Computed values

Ti3Ni2Al in P4/mmm; HSE06; unit-cell volume (6 atoms): 85.81 Å³
Ag3Au5S4 in R-3m; PBEsol; unit cell volume (hexagonal axes, 36 atoms): 874.4 Å³
Co3AlB in Pm-3m; PET-OMat-S (machine-learned potential); volume of the unit cell: 53.25 Å³; number of formula units Z: 1
Ir4Pt in I4/m; MS-PBEl; volume of the unit cell: 141.1 Å³; number of formula units Z: 2